Compound	Space group	System	Functional	Result
(010)-oriented orthorhombic ordered Mg0.25Hg0.75Te surface	Pmn21	terminated by MgHgTe2 over Hg2Te2, from the bulk band edges	HSE06	surface IP 5.47 eV
orthorhombic Bi1 F6 Gd1	Amm2	-	HSE06	calculated smallest direct gap 6.53 eV; calculated band gap in the presence of spin-orbit coupling 5.57 eV
In2TeSe4	I4/m	-	AMSET without the carriers' screening of phonons (r2SCAN's bands fitted to HSE06's, with spin-orbit coupling)	fraction of electron scattering due to polar phonons in the pure crystal at room temperature 99 %; best-to-worst-axis S²σ ratio at room temperature from AMSET, at the electron concentration that maximizes the best-axis S²σ 1.0; maximum n-type power factor along the best axis at room temperature (AMSET) 9.0 μW/(cm K²); electrical conductivity at an electron concentration of 10¹⁹ cm⁻³ and 300 K (AMSET) 162 S/cm; μe (n = 10¹⁹ cm⁻³, 300 K, AMSET) 101 cm2/V·s
tetragonal Ag1 Ba2 N1 Ni1	P4/mmm	-	r²SCAN	bare conduction-electron plasma energy Ep 3.34 eV; lowest principal unscreened plasma frequency 2.89 eV; lowest plasmon energy 6.77 eV; solar energy absorption of an opaque layer 53 %; visible transmittance T_vis at a film thickness of 10 nm 44 %; width of the hyperbolic frequency range 0.00 eV